{"formula": "Ba₅Hf₄S₁₃", "sg": "I4/mmm, no. 139", "xc": "r2SCAN + SOC", "remark": "The undoped crystal's own electrons and holes change the coefficient by 10 μV/K or more up to 10¹⁹ per cm³ at 900 K, and the second set's often at heavier doping and lower temperature too. Those values hang on the gap, and on giving electrons and holes the same relaxation time. r2SCAN usually makes a gap too narrow. HSE06 gives these bands a gap of 1.37 eV", "thermopower S (undoped, T = 600 K) [uV/K]": -562, "thermopower S (undoped, T = 900 K) [uV/K]": -374}